First-principles data

tetragonal Pd8Bi (space group I4/mmm)
functional: r2SCAN meta-GGA
volume per atom: 15.8 A^3/atom

tetragonal CaY3Ag4 (space group P4/mmm)
functional: r2SCAN meta-GGA
volume per atom: 24.1 A^3/atom

hexagonal La3CoWO6S3 (space group P6_3/m)
functional: r2SCAN meta-GGA
volume per atom: 15.1 A^3/atom

monoclinic Ba3Sr3Ir3Al2Ga (space group Cm)
functional: HSEsol
volume per atom: 34.1 A^3/atom